* monoclinic Al8Ta2W [#12]: PET-MAD-S 1.6 (machine-learned potential) volume 15 Å³/atom